DFT results

ScAgCoF6 (space group No. 150); PBE+U (remark: another spin order may be lower); net magnetic moment: 3.00 μB/formula unit